Calculated properties

Within r2SCAN, NaGaP (#164) is found to have a shear modulus of 16 GPa and a Young's modulus of 40 GPa.